## SrWF6 (P312)
DFT-PBEsol results
unit cell volume: 137.0 Å³
number of atoms in the cell: 8

## orthorhombic Ca2N3V (Cmc2_1)
DFT-PBE results
unit cell volume: 366.7 Å³
number of atoms in the cell: 24

## trigonal lanthanum yttrium oxide (P3m1)
DFT-r2SCAN results
unit cell volume: 74.92 Å³
number of atoms in the cell: 5

## CuAu-ordered AlAs2Ga (P-4m2)
DFT-PBEsol results
unit cell volume: 91.99 Å³
number of atoms in the cell: 4

## 1T-tin disulfide
PBE+D3(BJ) results
unit cell volume: 67.70 Å³
number of formula units Z: 1
volume per atom: 22.57 Å³

## rhombohedral BiCrTi5V (R3m)
DFT-PBEsol results
unit cell volume (hexagonal axes): 385.9 Å³
number of atoms in the cell: 24

## cubic strontium metasilicate (Pm-3m)
DFT (LDA) results
unit cell volume (5 atoms): 47.90 Å³
volume per atom: 9.581 Å³

## cubic IrPtSi (F-43m)
vdW-DF3-opt2 results
unit cell volume: 180.6 Å³
number of formula units Z: 4

## Ta2NbAsP2 (Amm2)
PET-OMAD-S (machine-learned potential) results
unit cell volume (Z = 2): 192.4 Å³

## cubic Br6CsRbSn (F-43m)
SevenNet-0 (machine-learned potential) results
unit cell volume: 1366 Å³
number of atoms in the cell: 36

## Ga5N4P (R3m)
GFN1-xTB (tight binding) results
unit cell volume (hexagonal axes): 449.3 Å³
number of atoms in the cell: 30

## NbMo2Pt2Al6 (Cm)
PET-OMat-S (machine-learned potential) results
unit cell volume: 344.1 Å³
number of formula units Z: 2
volume per atom: 15.64 Å³

## La3Sb2S (P-3m1)
MACE-MPA-0 (machine-learned potential) results
unit cell volume: 190.2 Å³
number of atoms in the cell: 6
volume per atom: 31.70 Å³

## orthorhombic AgK2S4V (Fddd)
PBE+D3 results
unit cell volume (Z = 8): 1595 Å³
volume per atom: 24.92 Å³

## tetragonal AgCu4 (P4/nmm)
DFT-r2SCAN results
remark: doubtful: it relaxed to a cell whose proportions differ from the given one's by over 8%
unit cell volume (10 atoms): 126.5 Å³

## monoclinic Ni7PdSi8 (Cm)
DFT-PBEsol results
unit cell volume: 389.8 Å³
number of formula units Z: 2

## cubic AlCuRu2 (Fm-3m)
PET-MAD-S 1.6 (machine-learned potential) results
unit cell volume (16 atoms): 207.8 Å³

## hexagonal zirconium nitride (P6_3/mmc)
LAK results
unit cell volume: 51.60 Å³
number of atoms in the cell: 4
volume per atom: 12.90 Å³

## rhombohedral In3O6Sc (R-3)
SevenNet-l3i5 (machine-learned potential) results
unit cell volume (hexagonal axes, Z = 6): 800.1 Å³

## orthorhombic B7Fe (Imm2)
DFT-r2SCAN results
unit cell volume: 496.6 Å³
number of formula units Z: 8
volume per atom: 7.760 Å³

## orthorhombic Lu2O4Sn (P2_12_12_1)
r²SCAN+rVV10 results
unit cell volume (28 atoms): 399.3 Å³

## orthorhombic N3NdW (Pca2_1)
DFT-r2SCAN results
unit cell volume (40 atoms): 506.0 Å³

## trigonal Ga2S4Ti (P-3m1)
r²SCAN+rVV10 results
unit cell volume (7 atoms): 142.0 Å³

## monoclinic Ba4Ge2SSe4Te3 (Pm)
MACE-MPA-0 (machine-learned potential) results
unit cell volume: 482.1 Å³
number of atoms in the cell: 14

## Pt2AuAl (P4/mmm)
optB88-vdW results
unit cell volume (4 atoms): 63.39 Å³
volume per atom: 15.85 Å³

## trigonal C2TaZr (P3m1)
DFT-PBE results
unit cell volume (12 atoms): 144.6 Å³

## Na2CuP (Cmcm)
DFT-r2SCAN results
unit cell volume (Z = 4): 310.2 Å³

## CaWO4 (I41/a)
DFT-HSE06 results
unit cell volume (Z = 4): 315.8 Å³
volume per atom: 13.16 Å³

## cubic Ba2HfO6Ti (Fm-3m)
r²SCANh results
unit cell volume: 540.4 Å³
number of atoms in the cell: 40

## tetragonal AgAuMg (I4mm)
MACE-MPA-0 (machine-learned potential) results
unit cell volume (Z = 2): 109.6 Å³

## β-Ta2H (C222)
DFT-r2SCAN results
unit cell volume (Z = 2): 77.39 Å³

## KVO2(HPO4) (Pbca)
DFT-r2SCAN results
unit cell volume (80 atoms): 1040 Å³
volume per atom: 13.00 Å³